First-principles data

DFT-PBEsol predicts that Pt3Li (Pm-3m, #221) has a volume of the conventional unit cell of 55.99 Å³, a number of atoms in the cell of 4 and a volume per atom of 14.00 Å³.